Computed values

rhombohedral Ba3GdInS6(11-20) slab (R-3c), terminated by 2 Ba, with 2 S beneath / r²SCAN+rVV10 / magnetization integrated within the sphere around each topmost Gd atom: 6.97 Bohr magnetons
EuCu (Pnma), (101) surface, ending in Eu over Eu and Cu / r2SCAN / magnetization integrated within the sphere around each topmost Eu atom: 6.94 Bohr magnetons